First-principles data

Within DFT (r2SCAN), TlEuMo₂O₈ (#60) is found to have a volume of the conventional unit cell of 776.6 Å³ and a number of atoms in the cell of 48.